{"formula": "T′-samarium copper oxide", "xc": "r2SCAN", "Néel temperature excluding 4f moments [K]": 157, "TMF (4f moments excluded) [K]": 357, "Weiss temperature neglecting the 4f magnetic moments [K]": -334, "magnon energy bandwidth [meV]": 520, "fastest spin-wave speed [km s⁻¹]": 140}
{"formula": "Pr3IrO7", "sg": "Cmcm, No. 63", "xc": "r2SCAN", "Néel temperature excluding 4f moments [K]": 16, "TMF (4f moments excluded) [K]": 59, "Weiss temperature neglecting the 4f magnetic moments [K]": -76}